Computed values

Compound	Space group	Method	Occupation n_3d per Cu atom	Band center ε_3d − E_F of occupied Cu states [eV]	Occupation n_4s per Ga atom	Band center ε_4s − E_F of occupied Ga states [eV]	Occupation n_4p per Ga atom	Band center ε_4p − E_F of occupied Ga states [eV]
CaCuGa	Pnma, no. 62	DFT (r2SCAN)	9.7	-3.13	1.5	-6.17	3.0	-2.06